DFT results

We ran r²SCAN on Nd6 O7 Se2 (P2/m) and found that its unit cell volume is 565.2 Å³ and its number of formula units Z is 2.
When ZrTiV2O8 (Cm) is calculated with GGA-PBEsol, the unit cell volume is 293.9 Å³ and the number of formula units Z is 2.
We ran GGA-PBE on B2 YRh (Pm-3m) and found that its unit cell volume is 40.59 Å³, its number of atoms in the cell is 2 and its volume per atom is 20.30 Å³.
When cadmium selenide (Cmc2_1) is calculated with SevenNet-0+D3(BJ) (machine-learned potential), the unit cell volume is 230.4 Å³ and the number of atoms in the cell is 8.
We ran PBE+U on Eu2 F18 Mg7 (P-1) and found that its unit cell volume (27 atoms) is 330.5 Å³.
When Hf1 Pt2 S6 (C2/m) is calculated with r2SCAN+rVV10, the unit cell volume is 362.6 Å³, the number of formula units Z is 2 and the volume per atom is 20.15 Å³.
We ran r2SCAN+rVV10 on As1 Br1 Ga1 (P-3m1) and found that its unit cell volume is 163.3 Å³ and its number of formula units Z is 2.
When Au1 Pd1 Sb4 Sn4 (C222) is calculated with GGA-PBEsol, the unit cell volume is 494.3 Å³ and the number of formula units Z is 2.